Simulation summary

With r²SCAN, we obtain for monoclinic Hf₂TiNbC₄ (P2/m, No. 10) a Fermi-level DOS including spin-orbit effects of 0.21 per eV per atom and a cohesive energy per atom with spin-orbit coupling (SOC) of 7.64 eV per atom.
With PET-OMat-S (machine-learned potential), we obtain for cubic RuAu₇ (Fm3̄m, No. 225) (remark: without LO-TO splitting) a top zone-centre optical mode of 153 cm^-1.